Ti4Zr3HfAs4 [Amm2, No. 38] by PBEsol => volume of the unit cell 410.4 Å³, number of formula units Z 2, volume per atom 17.10 Å³
LuCsPo2 [R-3m, No. 166] by r²SCAN+rVV10 => volume of the unit cell (hexagonal axes) 480.7 Å³, number of formula units Z 3
B1 baria by BEEF-vdW => volume of the unit cell (8 atoms) 175.9 Å³, volume per atom 21.99 Å³
TaV2W3 [Amm2] by r²SCAN => volume of the unit cell 184.2 Å³, number of formula units Z 2, volume per atom 15.35 Å³